Simulation summary

Crystal, Symmetry, Theory, Result
Ga₃PO₇, R3m, DFT-LDA, unit-cell volume (hexagonal axes) 359.7 Å³; number of atoms in the cell 33
Sn2BiTaO6, Amm2, MACE-MPA-0 (machine-learned potential), conventional cell volume 352.2 Å³; number of atoms in the cell 20